* Y2Mn2GeSiC (Cm): DFT (r2SCAN) relative change in magnetic moment per unit volumetric strain, (dM/M)/(dV/V) 1.39, bulk modulus B 96.5 GPa
* CaAu5Zn (I-4m2), (101) surface, half a layer of Ca termination above Au: DFT (r2SCAN) work function Φ 3.53 eV
* Rb2LiAs (Cmcm): r2SCAN+SOC SOC-induced valence-band spin splitting 0.00 meV, coefficient α of the SOC-induced valence-band spin splitting 0.00 eV Å, energy separation of the spin-split conduction bands 0.00 meV, linear spin-splitting coefficient of the conduction band 0.00 eV Å
* TlTaWO6 (Ima2): DFT (r2SCAN) phonon contribution to the Helmholtz free energy (T = 50 K) 63 meV per atom, phonon contribution to the Helmholtz free energy (T = 100 K) 59 meV per atom, phonon contribution to the Helmholtz free energy (T = 200 K) 44 meV per atom, phonon contribution to the Helmholtz free energy (T = 298 K) 22 meV per atom, phonon contribution to the Helmholtz free energy (T = 600 K) -84 meV per atom, phonon contribution to the Helmholtz free energy (T = 1000 K) -278 meV per atom
* ordered Sc0.5Al0.5N (P-4m2), -2% biaxial strain parallel to (001): evGW0@r2SCAN (remark: doubtful: the pseudopotential, basis or grid may have caused an error) theoretical Eg (direct) 4.610 eV
* RbCeNiF6 (P-31c): hybrid DFT (HSE06) largest magnitude of the magnetisation integrated over one Ni-centred atomic sphere 1.76 μ_B, largest magnitude of the magnetisation integrated over one Ce-centred atomic sphere 0.94 μ_B
* Na4HoNp3N8 (C2/m): hybrid DFT (HSE06) (remark: 4f levels left out) theoretical band gap in one spin channel 2.22 eV
* P-3m1 SrMg2As2 (0001) covered by Fddd TiSi2 (111), fit 4: r2SCAN+rVV10 (remark: this method failed a lab check: work of separation) separation work 0.999 J m⁻²
* Rb4Ce3HfSe8 (R-3m): r2SCAN+rVV10 ΔEf -1.85 eV atom⁻¹
* Ti5NbMn6 (Immm): DFT (r2SCAN) occupation n_3d per Ti atom 2.9, band center ε_3d − EF of occupied Ti states -1.76 eV, occupation n_4d per Nb atom 4.4, band center ε_4d − EF of occupied Nb states -2.51 eV, occupation n_3d per Mn atom 5.9, band center ε_3d − EF of occupied Mn states -1.81 eV
* Ba2TiSnO6 (Fm-3m), neutral Ti_i, supercell size: 40 atoms: DFT (r2SCAN) maximum change in position of a host atom 1.884 Å
* Ba3Co2RuO9 (Cm), at 600 K: r2SCAN+U lattice thermal conductivity along the a axis 2.2 W m-1 K-1, lattice thermal conductivity along the b axis 2.2 W m-1 K-1, phonon thermal conductivity parallel to c 2.4 W m-1 K-1
* Ta5MoSi8 (Amm2): AM05 density of electronic states g(E) within roughly 0.4 eV on either side of the Fermi level 0.407 states/eV per atom
* Ti4C2SbTe (P-6m2): DFT (r2SCAN) reflectance (λ = 450 nm) 40 %, reflectance (λ = 550 nm) 44 %, reflectance (λ = 633 nm) 53 %, reflectance (λ = 650 nm) 53 %
* C6H6CdN4O4 (P-1), holes: r2SCAN+SOC (remark: The holes are so heavy that they may hop rather than move in bands, which the calculation assumes) maximum PF/τ at 300 K 4.2 ×10¹⁰ W/(m K² s), maximum PF/τ at 600 K 3.3 ×10¹⁰ W/(m K² s), maximum PF/τ at 900 K 3.2 ×10¹⁰ W/(m K² s)
* Gd2PuO6 (Immm): r2SCAN+U volume per atom 12.9 Å^3/atom
* Ho(TeO3)Cl (Pnma), (001) surface, ending in Cl over O, from the bulk band edges: DFT (r2SCAN) (remark: 4f levels left out) surface IP 7.19 eV
* Bi2In4S9 (P-3c1), Cr on In's site, site 4d at 1/3 2/3 0.02, in the growth that favours it most: r2SCAN with HSE06 band edges (remark: further charges may be stable) formation energy (charge +3, Fermi level at VBM) 0.51 eV, formation energy (charge +1, Fermi level at VBM) 0.42 eV, formation energy (charge 0, Fermi level at VBM) 0.27 eV, formation energy (charge -1, Fermi level at VBM) 2.04 eV
* π-Mg3FeAl9Si5: DFT (r2SCAN) C11 190 GPa, C12 65.4 GPa, C13 30.8 GPa, C33 184 GPa, C44 37.0 GPa
* CuAlSi2As4 (I-4): DD-r2SCANH with spin-orbit coupling theoretical bandgap 1.37 eV
* Cu2InSe2S (Cc): hybrid DFT (HSE06) theoretical E_gap with SO coupling 0.00 eV
* SrSi(AsO4)2 (C2/m), mobile electrons: HSE06+SOC Seebeck coefficient (1e+18 cm⁻³ doping, 600 K) -485 uV/K, Seebeck coefficient (1e+19 cm⁻³ doping, 600 K) -290 uV/K, Seebeck coefficient (1e+20 cm⁻³ doping, 600 K) -118 uV/K
* MgCdSSe (P3m1), +3% biaxial strain parallel to (0001): DFT (r2SCAN) softest optical mode frequency at q = 0 (negative if unstable) 29.74 cm^-1, average electronic part of the relative permittivity 4.854, n_avg (long-wavelength limit, mean over directions) 2.203
* Ca2MgPt3 (R-3m): DFT (r2SCAN) product of resistivity and electron mean free path along the least favourable axis 19.6 ×10⁻¹⁶ Ω m²